Simulation summary

We ran r2SCAN on V2CuNi (C2/m) and found that its mean Ni–neighbor distance (12 nearest neighbors) is 2.564 Å and its mean Cu–neighbor distance (12 nearest neighbors) is 2.565 Å.